First-principles data

Ba3In3Ga (space group C2/m) by r2SCAN meta-GGA => energy above hull (E<sub>hull</sub>) 35 meV atom⁻¹, energy of cohesion 2.87 eV per atom, total DOS at the Fermi energy 0.49 per eV per atom, bare Sommerfeld coefficient 8.12 mJ/(mol K²), density 5.39 g cm⁻³
Ag2Te3 (space group Fdd2) by r2SCAN+rVV10 => energy above hull (E<sub>hull</sub>) 109 meV atom⁻¹, energy of cohesion 2.71 eV per atom, total DOS at the Fermi energy 0.37 per eV per atom, bare Sommerfeld coefficient 4.40 mJ/(mol K²), density 7.53 g cm⁻³, formation enthalpy with spin-orbit coupling 0.063 eV per atom
Tl<sub>2</sub>CrV<sub>2</sub>Se<sub>6</sub> (space group C2/m, #12) by r2SCAN meta-GGA => energy above hull (E<sub>hull</sub>) 37 meV atom⁻¹, energy of cohesion 3.70 eV per atom, total DOS at the Fermi energy 0.27 per eV per atom, bare Sommerfeld coefficient 7.0 mJ/(mol K²), density 6.41 g cm⁻³, formation enthalpy with spin-orbit coupling -0.752 eV per atom
Ti<sub>5</sub>In (space group P-62m, #189) by r2SCAN meta-GGA => energy above hull (E<sub>hull</sub>) 53 meV atom⁻¹, energy of cohesion 4.38 eV per atom, total DOS at the Fermi energy 0.75 per eV per atom, bare Sommerfeld coefficient 10.56 mJ/(mol K²), density 5.47 g cm⁻³
V<sub>5</sub>Ru<sub>6</sub>In (space group Immm, #71) by r2SCAN meta-GGA => energy above hull (E<sub>hull</sub>) 44 meV atom⁻¹, energy of cohesion 5.57 eV per atom, total DOS at the Fermi energy 0.85 per eV per atom, bare Sommerfeld coefficient 24.0 mJ/(mol K²), density 9.69 g cm⁻³
Pd<sub>5</sub>AuIn<sub>4</sub> (space group P4/mmm, #123) by r2SCAN meta-GGA => energy above hull (E<sub>hull</sub>) 27 meV atom⁻¹, energy of cohesion 3.86 eV per atom, total DOS at the Fermi energy 0.32 per eV per atom, bare Sommerfeld coefficient 7.6 mJ/(mol K²), density 11.5 g cm⁻³, formation enthalpy with spin-orbit coupling -0.505 eV per atom
Ca3Zn8In (space group R3m) by r2SCAN meta-GGA => energy above hull (E<sub>hull</sub>) 91 meV atom⁻¹, energy of cohesion 1.94 eV per atom, total DOS at the Fermi energy 0.38 per eV per atom, bare Sommerfeld coefficient 10.7 mJ/(mol K²), density 5.52 g cm⁻³
Pd<sub>3</sub>Pt<sub>4</sub>Al<sub>2</sub> (space group C2/m, #12) by r2SCAN meta-GGA => energy above hull (E<sub>hull</sub>) 54 meV atom⁻¹, energy of cohesion 5.28 eV per atom, total DOS at the Fermi energy 0.55 per eV per atom, bare Sommerfeld coefficient 11.70 mJ/(mol K²), density 14.44 g cm⁻³, formation enthalpy with spin-orbit coupling -0.569 eV per atom
Hf<sub>4</sub>NiZn<sub>3</sub> (space group P4/mmm, #123) by r2SCAN meta-GGA => energy above hull (E<sub>hull</sub>) 55 meV atom⁻¹, energy of cohesion 4.57 eV per atom, total DOS at the Fermi energy 0.50 per eV per atom, bare Sommerfeld coefficient 9.36 mJ/(mol K²), density 11.68 g cm⁻³, formation enthalpy with spin-orbit coupling -0.258 eV per atom
MoMnRh2 (space group I4/mmm) by r2SCAN meta-GGA => energy above hull (E<sub>hull</sub>) 62 meV atom⁻¹, energy of cohesion 5.18 eV per atom, total DOS at the Fermi energy 0.80 per eV per atom, bare Sommerfeld coefficient 7.56 mJ/(mol K²), density 10.49 g cm⁻³
TlMnNbTe<sub>3</sub> (space group P2<sub>1</sub>/m, #11) by r2SCAN+rVV10 => energy above hull (E<sub>hull</sub>) 43 meV atom⁻¹, energy of cohesion 3.82 eV per atom, total DOS at the Fermi energy 0.21 per eV per atom, bare Sommerfeld coefficient 3.00 mJ/(mol K²), density 7.24 g cm⁻³, formation enthalpy with spin-orbit coupling -0.443 eV per atom
MgGa<sub>5</sub> (space group Cm, #8) by r2SCAN meta-GGA => energy above hull (E<sub>hull</sub>) 129 meV atom⁻¹, energy of cohesion 2.60 eV per atom, total DOS at the Fermi energy 0.35 per eV per atom, bare Sommerfeld coefficient 4.98 mJ/(mol K²), density 5.69 g cm⁻³